First-principles data

Ba2Bi2O2Te3 (C2/m) | r²SCAN | volume of the conventional unit cell 554.4 Å³ | number of atoms in the cell 18
TiZrN2 (R-3m) | LDA | volume of the conventional unit cell (hexagonal axes, 12 atoms) 124.1 Å³
Pt3HgO6 (Cmmm) | r²SCAN | volume of the conventional unit cell (Z = 2) 238.7 Å³ | volume per atom 11.94 Å³
Ti5ZrN6 (C2/m) | PET-OMAD-S (machine-learned potential) | volume of the conventional unit cell (Z = 2) 233.6 Å³
Bi2Ga6Rh8K (P4/mmm) | r²SCAN | volume of the conventional unit cell 297.7 Å³ | number of atoms in the cell 17
ZrRuFePb (F-43m) | vdW-DF-C09 | volume of the conventional unit cell 263.2 Å³ | number of formula units Z 4
Li4Au5 (I4/mmm) | PET-OMat-S (machine-learned potential) | volume of the conventional unit cell 301.4 Å³ | number of formula units Z 2 | volume per atom 16.75 Å³
L10 IrV (P4/mmm) | PET-OMat-S (machine-learned potential) | volume of the conventional unit cell (Z = 1) 27.81 Å³
ZnIr4 (I4/m) | r²SCAN | volume of the conventional unit cell 140.5 Å³ | number of atoms in the cell 10
Zn5S4Se (R3m) | PBEsol+U | volume of the conventional unit cell (hexagonal axes, 30 atoms) 581.4 Å³
HfEuSi2O7 (C2) | r²SCAN | volume of the conventional unit cell (22 atoms) 280.7 Å³
Pd2La2Mg3 (C2/m) | PBEsol | volume of the conventional unit cell 323.2 Å³ | number of formula units Z 2
Ga2FeMn5 (P-4m2) | r2SCAN+rVV10 | volume of the conventional unit cell (Z = 1) 103.1 Å³
La2BiTe (I41/amd) | PBEsol | volume of the conventional unit cell 543.2 Å³ | number of formula units Z 4
Sr4As2O (I4/mmm) | HSE06 | volume of the conventional unit cell 384.3 Å³ | number of atoms in the cell 14
In4AsPSb2 (Pm) | PBE | volume of the conventional unit cell 256.3 Å³ | number of formula units Z 1 | volume per atom 32.03 Å³